According to r2SCAN, L12 Pd3Ti (Pm-3m) has a unscreened plasma energy of free electrons of 2.67 eV, a lowest plasmon of 9.15 eV, a sunlight absorbed by an opaque piece of 37 %, a daylight through a 10 nm film of 10 % and a mean interband ε2 from 800 to 2500 nm of 29.
At the r2SCAN level, skutterudite Ru4LaP12 shows a unscreened plasma energy of free electrons of 1.56 eV, a lowest plasmon of 18.28 eV, a sunlight absorbed by an opaque piece of 59 %, a daylight through a 10 nm film of 28 % and a mean interband ε2 from 800 to 2500 nm of 7.9.
At the r2SCAN level, CuRh2Y5 (I4/mcm) shows a unscreened plasma energy of free electrons of 2.22 eV, a least unscreened plasma energy over polarisations of 2.05 eV, a lowest plasmon of 10.78 eV, a plasmonic quality −ε1/ε2 at 633 nm of 0.14, a sunlight absorbed by an opaque piece of 41 % and a daylight through a 10 nm film of 27 %.
At the r2SCAN level, Al2Au3Cu3 (Pmmm) shows a unscreened plasma energy of free electrons of 8.04 eV, a least unscreened plasma energy over polarisations of 7.80 eV, a lowest plasmon of 15.80 eV, a plasmonic quality −ε1/ε2 at 633 nm of 0.83, a sunlight absorbed by an opaque piece of 25 % and a daylight through a 10 nm film of 36 %.
At the r2SCAN level, Au2RhMn (P4/mmm) shows a unscreened plasma energy of free electrons of 4.79 eV, a least unscreened plasma energy over polarisations of 4.47 eV, a lowest plasmon of 21.71 eV, a plasmonic quality −ε1/ε2 at 633 nm of 0.06, a sunlight absorbed by an opaque piece of 38 % and a daylight through a 10 nm film of 17 %.
According to r2SCAN, SnAlZr6 (P-6m2) has a unscreened plasma energy of free electrons of 2.72 eV, a least unscreened plasma energy over polarisations of 2.16 eV, a lowest plasmon of 16.33 eV, a sunlight absorbed by an opaque piece of 40 %, a daylight through a 10 nm film of 20 % and a width of hyperbolic range of 0.00 eV.
According to r2SCAN, AlCr4Si (P4/mmm) has a unscreened plasma energy of free electrons of 2.20 eV, a least unscreened plasma energy over polarisations of 1.67 eV, a lowest plasmon of 20.11 eV, a sunlight absorbed by an opaque piece of 48 %, a daylight through a 10 nm film of 17 % and a width of hyperbolic range of 0.00 eV.
At the r2SCAN level, Au5La2Si3 (Ibam) shows a unscreened plasma energy of free electrons of 3.52 eV, a least unscreened plasma energy over polarisations of 3.41 eV, a lowest plasmon of 12.71 eV, a plasmonic quality −ε1/ε2 at 633 nm of 0.03, a sunlight absorbed by an opaque piece of 41 % and a daylight through a 10 nm film of 31 %.
At the r2SCAN level, Mg14LaCa (P-6m2) shows a unscreened plasma energy of free electrons of 3.20 eV, a least unscreened plasma energy over polarisations of 2.32 eV, a lowest plasmon of 10.66 eV, a plasmonic quality −ε1/ε2 at 633 nm of 1.9, a sunlight absorbed by an opaque piece of 18 % and a daylight through a 10 nm film of 28 %.
According to r2SCAN, AuMnLaGe2 (I-4m2) has a unscreened plasma energy of free electrons of 3.43 eV, a lowest plasmon of 13.86 eV, a sunlight absorbed by an opaque piece of 49 %, a daylight through a 10 nm film of 22 %, a width of hyperbolic range of 0.00 eV and a mean interband ε2 from 800 to 2500 nm of 25.
According to r2SCAN, MnCoGe (P-62m) has a unscreened plasma energy of free electrons of 3.39 eV, a least unscreened plasma energy over polarisations of 3.16 eV, a lowest plasmon of 20.50 eV, a sunlight absorbed by an opaque piece of 45 %, a daylight through a 10 nm film of 15 % and a width of hyperbolic range of 0.00 eV.
According to r2SCAN, Sc2BC2 (I4/mmm) has a unscreened plasma energy of free electrons of 3.85 eV, a least unscreened plasma energy over polarisations of 2.94 eV, a lowest plasmon of 4.64 eV, a width of clear window above plasmon of 0.00 eV, a sunlight absorbed by an opaque piece of 59 % and a daylight through a 10 nm film of 42 %.
According to r2SCAN, InAgHf2 (P4/mmm) has a unscreened plasma energy of free electrons of 4.56 eV, a least unscreened plasma energy over polarisations of 3.80 eV, a lowest plasmon of 13.34 eV, a plasmonic quality −ε1/ε2 at 633 nm of 0.39, a sunlight absorbed by an opaque piece of 41 % and a daylight through a 10 nm film of 34 %.
According to r2SCAN, YRh3H6 (R32) has a unscreened plasma energy of free electrons of 4.72 eV, a plasmonic quality −ε1/ε2 at 633 nm of 0.12, a sunlight absorbed by an opaque piece of 48 %, a daylight through a 10 nm film of 38 % and a mean interband ε2 from 800 to 2500 nm of 19.
At the r²SCAN+rVV10 level, Ba2Y2Bi2S (I4/mmm) shows a unscreened plasma energy of free electrons of 2.42 eV, a least unscreened plasma energy over polarisations of 1.77 eV, a lowest plasmon of 10.54 eV, a sunlight absorbed by an opaque piece of 63 %, a daylight through a 10 nm film of 42 % and a width of hyperbolic range of 0.00 eV.
At the r2SCAN level, AlZn3Ba2 (Cm) shows a unscreened plasma energy of free electrons of 3.13 eV, a least unscreened plasma energy over polarisations of 2.44 eV, a lowest plasmon of 9.88 eV, a plasmonic quality −ε1/ε2 at 633 nm of 0.20, a sunlight absorbed by an opaque piece of 43 % and a daylight through a 10 nm film of 34 %.
According to r2SCAN, SnPd2La2P (P-6m2) has a unscreened plasma energy of free electrons of 3.02 eV, a least unscreened plasma energy over polarisations of 1.23 eV, a lowest plasmon of 13.14 eV, an interband onset of 0.46 eV, a sunlight absorbed by an opaque piece of 53 % and a daylight through a 10 nm film of 34 %.
According to r2SCAN, Tl3Er (Pm-3m) has a unscreened plasma energy of free electrons of 6.69 eV, a lowest plasmon of 10.83 eV, a plasmonic quality −ε1/ε2 at 633 nm of 1.2, a sunlight absorbed by an opaque piece of 23 %, a daylight through a 10 nm film of 24 % and a mean interband ε2 from 800 to 2500 nm of 50.
At the r²SCAN+rVV10 level, Hg2AgTl2Br8 (C2/m) shows a unscreened plasma energy of free electrons of 1.31 eV, a least unscreened plasma energy over polarisations of 0.06 eV, a lowest plasmon of 0.93 eV, an interband onset of 1.21 eV, a width of clear window above plasmon of 0.28 eV and a sunlight absorbed by an opaque piece of 81 %.
At the r2SCAN level, Ir2HfMg (P4/mmm) shows a unscreened plasma energy of free electrons of 2.84 eV, a least unscreened plasma energy over polarisations of 2.34 eV, a lowest plasmon of 16.68 eV, a plasmonic quality −ε1/ε2 at 633 nm of 0.03, a sunlight absorbed by an opaque piece of 42 % and a daylight through a 10 nm film of 21 %.
According to r2SCAN, Zn3Au2Pd (P4/mmm) has a unscreened plasma energy of free electrons of 8.46 eV, a least unscreened plasma energy over polarisations of 7.75 eV, a lowest plasmon of 11.79 eV, a plasmonic quality −ε1/ε2 at 633 nm of 4.7, a sunlight absorbed by an opaque piece of 18 % and a daylight through a 10 nm film of 54 %.
According to r2SCAN, La2Zn3Al5 (Ibam) has a unscreened plasma energy of free electrons of 3.62 eV, a least unscreened plasma energy over polarisations of 2.62 eV, a lowest plasmon of 13.36 eV, a sunlight absorbed by an opaque piece of 39 %, a daylight through a 10 nm film of 17 % and a width of hyperbolic range of 0.00 eV.
At the r2SCAN level, Zn11Sc (I41/amd) shows a unscreened plasma energy of free electrons of 3.98 eV, a least unscreened plasma energy over polarisations of 3.71 eV, a lowest plasmon of 12.50 eV, a sunlight absorbed by an opaque piece of 34 %, a daylight through a 10 nm film of 8 % and a width of hyperbolic range of 0.00 eV.
At the r2SCAN level, Ca2Ir4GaSi3 (P-4m2) shows a unscreened plasma energy of free electrons of 4.06 eV, a least unscreened plasma energy over polarisations of 3.06 eV, a lowest plasmon of 19.03 eV, a plasmonic quality −ε1/ε2 at 633 nm of 0.09, a sunlight absorbed by an opaque piece of 41 % and a daylight through a 10 nm film of 28 %.
At the r2SCAN level, La3Pt4As4 (Immm) shows a unscreened plasma energy of free electrons of 2.76 eV, a least unscreened plasma energy over polarisations of 2.35 eV, a lowest plasmon of 13.07 eV, a sunlight absorbed by an opaque piece of 53 %, a daylight through a 10 nm film of 35 % and a width of hyperbolic range of 0.00 eV.
According to r2SCAN, Bi2AgRh2Mg5 (P4/mbm) has a unscreened plasma energy of free electrons of 4.51 eV, a least unscreened plasma energy over polarisations of 3.95 eV, a lowest plasmon of 11.74 eV, a plasmonic quality −ε1/ε2 at 633 nm of 0.56, a sunlight absorbed by an opaque piece of 29 % and a daylight through a 10 nm film of 22 %.
According to r²SCAN+rVV10, Pt3PdBa8 (R-3m) has a unscreened plasma energy of free electrons of 2.51 eV, a plasmonic quality −ε1/ε2 at 633 nm of 0.11, a sunlight absorbed by an opaque piece of 55 %, a daylight through a 10 nm film of 50 % and a width of hyperbolic range of 0.00 eV.
At the r2SCAN level, RuTiC (P-62m) shows a unscreened plasma energy of free electrons of 3.75 eV, a least unscreened plasma energy over polarisations of 2.28 eV, a lowest plasmon of 11.59 eV, a sunlight absorbed by an opaque piece of 46 %, a daylight through a 10 nm film of 14 % and a width of hyperbolic range of 0.27 eV.
At the r2SCAN level, Ga4CuNiSc2 (Amm2) shows a unscreened plasma energy of free electrons of 3.48 eV, a least unscreened plasma energy over polarisations of 2.58 eV, a lowest plasmon of 14.69 eV, a sunlight absorbed by an opaque piece of 45 %, a daylight through a 10 nm film of 22 % and a width of hyperbolic range of 0.00 eV.
According to r2SCAN, AgNi2Sc2 (P4/mbm) has a unscreened plasma energy of free electrons of 4.09 eV, a least unscreened plasma energy over polarisations of 3.98 eV, a lowest plasmon of 12.02 eV, a plasmonic quality −ε1/ε2 at 633 nm of 0.23, a sunlight absorbed by an opaque piece of 38 % and a daylight through a 10 nm film of 28 %.
At the r2SCAN level, Pt8SiB2 (C2/m) shows a unscreened plasma energy of free electrons of 5.10 eV, a least unscreened plasma energy over polarisations of 4.36 eV, a lowest plasmon of 19.59 eV, a plasmonic quality −ε1/ε2 at 633 nm of 0.09, a sunlight absorbed by an opaque piece of 35 % and a daylight through a 10 nm film of 21 %.
According to r2SCAN, Y6P5Br (C2/m) has a unscreened plasma energy of free electrons of 3.91 eV, a least unscreened plasma energy over polarisations of 3.80 eV, a lowest plasmon of 1.39 eV, a width of clear window above plasmon of 0.00 eV, a sunlight absorbed by an opaque piece of 62 % and a daylight through a 10 nm film of 57 %.